We ran DFT-r2SCAN on Co₃FeS₄ (No. 215) and found that its average net Bader charge per Co atom is 0.76 e, its average net Bader charge per Fe atom is 0.90 e and its average net Bader charge per S atom is -0.79 e.